DFT results

Crystal, Symmetry, Method, Result
MnFeB2, "P21/m, #11", DFT (r2SCAN), formation energy -0.4 eV/atom
Ra2CrUO6, "Fm-3m, #225", r2SCAN+U, distance to the next valence band of its spin 0.97 eV; distance to the valence top of the other spin 0.24 eV